First-principles data

* Li$_{2}$InFeO$_{4}$ (I$\bar{4}$m2): LDA (remark: other calculations of this phase find no net moment) magnetic moment 2.66 μB per formula unit
* NiIrZnGa (R$\bar{3}$m): r²SCAN net magnetic moment 0.00 μB/formula unit
* Sm$_{5}$Tl$_{2}$ (Ibam): r²SCAN (remark: 4f moments left out; the magnetic order is undecided) total magnetic moment per formula unit 1.48 μB
* CeYGa$_{3}$ (Cmcm): r²SCAN total magnetic moment 0.00 μB per formula unit
* VO (P$\bar{6}$2m): HSE06 magnetic moment per formula unit 0.00 μB
* LiCd$_{3}$ (Pm$\bar{3}$m): LDA net moment 0.00 μB/formula unit
* FeGaGe$_{2}$ (P$\bar{3}$m1): r²SCAN (remark: the magnetic order is undecided) magnetic moment 2.3 μB per formula unit
* K3AlH6 (P21/c): r²SCAN total spin moment 0.00 μB per formula unit
* Re$_{5}$RuAl$_{7}$ (P4/nmm): GGA-PBEsol magnetic moment 0.00 μB per formula unit
* K$_{2}$HfBr$_{6}$ (P2$_{1}$/c): r2SCAN+rVV10 net magnetic moment 0.00 μB/formula unit
* chalcopyrite CdGeAs$_{2}$ (I$\bar{4}$2d): r2SCAN+D4 total spin moment per formula unit 0.00 μB
* Ni$_{2}$CoNpO$_{8}$ (Cmmm): r2SCAN+U magnetic moment per formula unit 4.36 μB
* La$_{3}$Zn$_{2}$N$_{3}$ (I4/mmm): r²SCAN magnetic moment 0.00 μB per formula unit
* Co$_{3}$Si (P6$_{3}$/mmc): r²SCAN total magnetic moment per formula unit 3.95 μB
* CoFe2Se4 (I-4): r²SCAN magnetic moment 3.00 μB/formula unit
* CeSeCl (P4/nmm): WC (remark: another spin order may be lower) total spin moment 0.97 μB/formula unit
* Nd2CoO4 (I4/mmm): GGA-PBE (remark: other calculations of this phase find no net moment) magnetic moment per formula unit 7.91 μB
* Fe$_{5}$Co$_{4}$Ni (P4/mmm): r²SCAN (remark: another spin order may be lower) net magnetisation per formula unit 23.35 Bohr magnetons
* CoMnF$_{8}$ (P$\bar{1}$): r²SCAN total spin moment 6.0 μB per formula unit
* MnVFeO$_{4}$ (C2/c): r²SCAN (remark: another spin order may be lower) net magnetisation per formula unit 2.00 Bohr magnetons
* NiInSbO$_{6}$ (P312): r2SCAN+rVV10 magnetic moment 0.00 μB per formula unit
* Rb3Ag2MnBr8 (P-3m1): r2SCAN+U+rVV10 total magnetic moment 4.00 μB/formula unit
* IrMnO$_{4}$ (Cmmm): PW91 (remark: not the ground state) net magnetic moment 2.19 μB per formula unit
* FrPu$_{2}$Cl$_{7}$ (Cmmm): r2SCAN+rVV10 magnetic moment 0.00 μB/formula unit